DFT-LDA gives Na2InAlSe2S2 in C2 a cell volume (16 atoms) of 398.4 Å³.

PET-OMAD-S (machine-learned potential) predicts that YPdAs in Pnma has a cell volume of 224.0 Å³, a number of formula units Z of 4 and a volume per atom of 18.67 Å³.

r2SCAN meta-GGA gives MgZn2S3 in P3m1 a conventional cell volume of 123.1 Å³, a number of formula units Z of 1 and a volume per atom of 20.52 Å³.

PBE+U gives Na2VSiO5 in P4/nmm a unit cell volume of 219.1 Å³, a number of atoms in the cell of 18 and a volume per atom of 12.17 Å³.

r2SCAN meta-GGA predicts that HoAgSe2 in P2_1/c has a cell volume of 364.0 Å³, a number of formula units Z of 4 and a volume per atom of 22.75 Å³.

PBE+D3(BJ) predicts that trigonal Te in P3221 has a volume of the unit cell of 96.31 Å³ and a number of atoms in the cell of 3.

DFT-LDA gives CdZn3Te4 in Pm a cell volume (8 atoms) of 230.5 Å³ and a volume per atom of 28.81 Å³.

r2SCAN meta-GGA predicts that BiSb3 in R-3m has a unit-cell volume (hexagonal axes) of 790.3 Å³, a number of formula units Z of 6 and a volume per atom of 32.93 Å³.